Simulation summary

an independent-particle absorption spectrum (r²SCAN, shifted to HSE06's gap) predicts that triclinic Mg2AsI6F in P-1, triclinic has a theoretical blueshift of the optical absorption onset from the electronic band gap of 0.04 eV, a birefringence at a wavelength of 589 nm of 0.205 and a real refractive index (589 nm) of 2.37.